CaCoAuGe2 [F222] | PBEsol+DMFT | coefficient of the T-linear term in the electronic heat capacity 25.260 mJ/(mol K²)
RuNi2Al3 [P4/mmm] | DFT-PBEsol | frequency of the lowest Γ-point optical mode (negative values denote imaginary frequencies) 132.8 cm-1 | isotropically averaged linear thermal expansion coefficient (TEC) at 300 K 9.879 10⁻⁶/K | average Grüneisen parameter at 300 K 1.805 | C_p at 300 K 136.32 J/(mol K) | entropy S at T = 298.15 K 149.22 J/(mol K)